First-principles data

Ga3Al2Bi3Sb2 [#5] was studied in r²SCAN+D4, where its ΔHf equals -0.07 eV/atom. Hf2AlC MAX phase [P63/mmc] was studied in r2SCAN, where its ΔHf equals -0.77 eV/atom. La7B [#63] was studied in r2SCAN, where its ΔHf equals -0.06 eV/atom. Within WC, graţianite (MnBi2S4) (ferromagnetic order) (remark: doubtful: it includes the strain energy of another functional's geometry) is found to have a ΔHf of -0.47 eV/atom. Pt2CuGa [#139] was studied in optB86b-vdW (remark: doubtful: it includes the strain energy of another functional's geometry), where its ΔHf equals -0.48 eV/atom. Ag6ReCl12 [#148] was studied in r²SCAN+rVV10, where its ΔHf equals -0.72 eV/atom. Within r2SCAN, KSrB12 [Fm-3m] is found to have a ΔHf of -0.32 eV/atom. Within PBEsol, ordered Hg0.5Zn0.5S [#33] is found to have a ΔHf of -0.51 eV/atom. Ti2Co [I4/mmm] was studied in r2SCAN, where its ΔHf equals -0.26 eV/atom. Within optB88-vdW, VWFe4 [#216] (remark: doubtful: it includes the strain energy of another functional's geometry) is found to have a ΔHf of -0.02 eV/atom. MgZrBi [#129] was studied in r2SCAN, where its ΔHf equals -0.44 eV/atom. Within r2SCAN, Ni5Pd4Cu2 [#2] is found to have a ΔHf of 0.03 eV/atom. Within r²SCAN+rVV10, CoVSe2 [#115] is found to have a ΔHf of -0.58 eV/atom. EuTa2O6 [#123] was studied in r2SCAN, where its ΔHf equals -3.26 eV/atom. Within PBEsol, TaNbCN [#44] is found to have a ΔHf of -0.79 eV/atom. NiAg3InBi [#156] was studied in LDA (remark: doubtful: it includes the strain energy of another functional's geometry), where its ΔHf equals 0.17 eV/atom. Within SevenNet-0 (machine-learned potential), Zn2SnSe4 [#121] is found to have a ΔHf of -0.55 eV/atom. Within r2SCAN, TiPdAg [P4/nmm] is found to have a ΔHf of -0.35 eV/atom. Within HSE06, Ca2HgO3 [#166] is found to have a ΔHf of -2.17 eV/atom. BaPd2SnBi [#11] was studied in r²SCAN+rVV10, where its ΔHf equals -0.74 eV/atom. Within r²SCAN+D4, CsCl-type thallium iodide [#221] is found to have a ΔHf of -0.74 eV/atom. Experiment gives TlI (Cmcm) a formation enthalpy of -123.9 kJ/mol (298 K). Within optB88-vdW, VNi3Se4 [#111] (remark: doubtful: it includes the strain energy of another functional's geometry) is found to have a ΔHf of -0.26 eV/atom. Within rev-vdW-DF2, L12 HfRh3 is found to have a ΔHf of -0.75 eV/atom. perovskite LaErO3 was studied in r2SCAN, where its ΔHf equals -3.82 eV/atom.